r2SCAN predicts that KGe<sub>3</sub>TaO<sub>9</sub> [P-6c2, #188] has a n(Ta 5d) per atom summed over filled states of 2.3, a barycentre of the filled part of the Ta 5d band referenced to the valence band edge E<sub>v</sub> of -3.48 eV, a n(O 2p) per atom summed over filled states of 5.0 and a barycentre of the filled part of the O 2p band referenced to the valence band edge E<sub>v</sub> of -2.16 eV.

DSH gives Sr<sub>4</sub>H<sub>5</sub>F<sub>3</sub> [P-43m, #215] a calculated bandgap of 5.91 eV.

r2SCAN gives NaWSbO<sub>6</sub> [Imma, #74] a n(O 2p) per atom summed over filled states of 5.0 and a barycentre of the filled part of the O 2p band referenced to the valence band edge E<sub>v</sub> of -2.23 eV.

r2SCAN predicts that Pb<sub>2</sub>YbSbO<sub>6</sub> [C2/m, #12] has an average volume per atom of 14.1 A^3/atom.

r2SCAN+U predicts that the Sr<sub>2</sub>Mn<sub>2</sub>SnO<sub>8</sub> (110) surface [C2/m, #12] (O termination above O and Sr) has a displacement of surface oxygen atoms away from the middle of the slab of -0.38 Å.

r2SCAN predicts that Ca<sub>3</sub>CuSn<sub>3</sub> [C2/m, #12] has a minimum copper–tin bond distance d<sub>min</sub> of 2.66 Å, a shortest Sn–Sn distance of 2.89 Å and a minimum calcium–tin bond distance d<sub>min</sub> of 3.20 Å.

r2SCAN+SOC predicts that positive charge carriers (holes) in MgZn<sub>2</sub>F<sub>6</sub> [P4<sub>2</sub>/mnm, #136] has a 300 K Seebeck coefficient when doped to 1e+18 carriers per cubic centimeter of 780 uV/K, a 300 K Seebeck coefficient when doped to 1e+19 carriers per cubic centimeter of 582 uV/K, a 300 K Seebeck coefficient when doped to 1e+20 carriers per cubic centimeter of 383 uV/K and a 300 K Seebeck coefficient when doped to 1e+21 carriers per cubic centimeter of 185 uV/K.

PBEsol predicts that Au<sub>2</sub>Cu<sub>2</sub>In [C2/m, #12] has an average volume per atom of 15.5 A^3/atom.

r2SCAN+U+rVV10 predicts that CaMnSnBr<sub>6</sub> [P-31c, #163] has a separation of the two highest valence bands in the VBM spin channel of 0.44 eV.

r2SCAN gives Zr2Mo2C3 [C2/m] a fraction of the positive contribution to thermal expansion canceled by modes with negative Grüneisen parameters at 300 K (r2SCAN) of 0.00 % and a fully quasi-harmonic mean linear thermal expansivity at T = 300 K computed with r2SCAN of 5.3 ×10⁻⁶ K⁻¹.

r2SCAN+rVV10 shifted to the HSE06 gap gives Ge<sub>2</sub>Se<sub>3</sub>S [Cm, #8] a refractive index in the long-wavelength limit of 2.39, an ε<sub>∞</sub> of 5.72, a refractive index at a wavelength of 589 nm of 2.55, a birefringence Δn at long wavelengths of 0.346, an optical anisotropy Δn (589 nm) of 0.387 and an E<sub>onset</sub> (direct absorption, α = 1/μm) of 2.80 eV.

r2SCAN gives AgSc(SO<sub>4</sub>)<sub>2</sub> [C2/m, #12] a minimum sulfur–oxygen bond distance d<sub>min</sub> of 1.45 Å, a minimum scandium–oxygen bond distance d<sub>min</sub> of 2.05 Å and a minimum silver–oxygen bond distance d<sub>min</sub> of 2.33 Å.

r2SCAN+rVV10, with independent particles gives Ca<sub>4</sub>LaTe<sub>5</sub> [I4/mmm, #139] a thin-film extinction coefficient (k) at λ = 193 nm of 1.91 and a Re(ñ) of the film at 193 nm of 1.95.

r2SCAN+rVV10 predicts that a-GeSiSe (atomic ratio Ge:Si:Se = 34:31:35) (remark: a learned potential made the glass) has a mass density of 4.07 g/cm3.

r2SCAN gives CaMgAg4Zn2 [R-3m] a mean Bader atomic volume of calcium of 13.7 Å³, a mean Bader atomic volume of magnesium of 5.9 Å³, a mean Bader atomic volume of silver of 23.8 Å³ and a mean Bader atomic volume of zinc of 17.2 Å³.

r2SCAN+rVV10 with HSE06 band edges gives an interstitial chromium atom in sphalerite ZnTe (growth conditions giving the lowest defect formation energy) a formation energy for E<sub>F</sub> in the middle of the band gap of 1.79 eV.

r2SCAN+rVV10 gives Ba<sub>2</sub>HgBr<sub>6</sub> [P2<sub>1</sub>/c, #14] an energy above the convex hull of 14 meV per atom, a cohesion energy of 3.44 eV atom⁻¹, a ρ of 5.35 g/cm3 and an energy of formation including the spin-orbit interaction of -1.866 eV atom⁻¹.

r2SCAN+SOC gives NpCuSbO [P4/nmm] a total magnetic moment per atom of 0.79 μB per atom.

HSE06+SOC gives free carriers (electrons) in MgSc<sub>2</sub>SnO<sub>6</sub> [R3, #146] a maximum power factor per unit relaxation time (PF/τ) at 300 K of 2.9 ×10¹⁰ W/(m K² s), a maximum power factor per unit relaxation time (PF/τ) at 600 K of 8.0 ×10¹⁰ W/(m K² s) and a maximum power factor per unit relaxation time (PF/τ) at 900 K of 14 ×10¹⁰ W/(m K² s).

r2SCAN+SOC gives free carriers (electrons) in AgSO<sub>3</sub>F [P2<sub>1</sub>, #4] a 300 K Seebeck coefficient when doped to 1e+18 carriers per cubic centimeter of -414 uV/K, a 300 K Seebeck coefficient when doped to 1e+19 carriers per cubic centimeter of -222 uV/K and a 300 K Seebeck coefficient when doped to 1e+20 carriers per cubic centimeter of -73 uV/K.

r2SCAN+rVV10 predicts that Ga2S3 [I41md] (at 600 K) has a median phonon mean free path for heat conduction of 45 nm, a median group speed of heat-conducting phonon modes of 2.4 km/s and a median phonon scattering time for heat-carrying modes of 19 ps.

r2SCAN gives FeCr<sub>2</sub>Se<sub>4</sub> [C2/m, #12] a formation enthalpy of -0.69 eV atom⁻¹.

r2SCAN with HSE06 band edges predicts that substitutional boron on the silicon site in 24R-SiC (3a position (0, 0, 0.71), optimal growth conditions for forming this defect) (remark: further charges may be stable) has a formation energy E<sub>f</sub> of the defect with charge -1 for a Fermi level at the top of the valence band of 3.00 eV.

r2SCAN+rVV10 predicts that KI [Pm-3m, #221] has a bulk modulus B of 17 GPa. In experiments on it, the bulk modulus is 10.1 GPa (CsCl structure, high-pressure phase, equation-of-state fit extrapolated to zero pressure, high-pressure X-ray diffraction).

r2SCAN predicts that hcp Au [P6<sub>3</sub>/mmc, #194] has a density of states at the Fermi level with spin-orbit coupling of 0.30 per eV per atom.

r2SCAN+rVV10 predicts that ScSbSe<sub>2</sub> [R-3m, #166] has a formation enthalpy of -1.12 eV atom⁻¹.

r2SCAN gives TiTaMnRu [P4mm] (remark: metallic, and in good metals electrons carry most of the heat) a B/G of 1.97, a longitudinal elastic wave velocity (v<sub>l</sub>) of 5.97 km/s, a sound velocity v<sub>T</sub> (shear mode) of 3.29 km/s, a mean acoustic wave velocity of 3.66 km/s, a characteristic Debye temperature Θ of 449 K and a glass limit of κ<sub>lat</sub> of 1.2 W/(m K).

r2SCAN predicts that AuSbO<sub>4</sub> [Cc, #9] (300 K) has a κ<sub>L</sub> of 9.4 W/(m K), a κ<sub>L</sub> (isotopically pure) of 9.4 W/(m K), a κ<sub>L</sub> at 100 nm grain size of 5.7 W/(m K), a lattice thermal diffusivity of 3.6 mm²/s, a volumetric heat capacity at constant volume of 2.59 MJ/(m³ K) and a heat-capacity-weighted relative anharmonic linewidth (% of phonon frequency) of 1.6.

r2SCAN shifted to the HSE06 gap predicts that Na<sub>2</sub>UO<sub>4</sub> [Cmmm, #65] has an E<sub>onset</sub> (direct absorption, α = 1/μm) of 4.70 eV, a calculated blueshift of the absorption onset from the bandgap of 0.69 eV, an E<sub>onset</sub> (direct absorption, α = 10/μm) of 4.90 eV, an α<sub>dir</sub>(589 nm) of 0.00 per μm and an ideal PCE at 0.5 μm absorber thickness (direct transitions only) of 0.0 %.

r2SCAN predicts that MnCrNbTe<sub>4</sub> [Cm, #8] has an electronic density of states at the Fermi level N(E<sub>F</sub>) of 0.24 per eV per atom.

PBEsol predicts that La2FeScSe6 [Fm-3m] has an average volume per atom of 22.8 A^3/atom.

HSE06 predicts that Zr<sub>2</sub>(PO<sub>4</sub>)<sub>3</sub> [R-3c, #167] has a calculated band gap in one spin channel of 6.62 eV.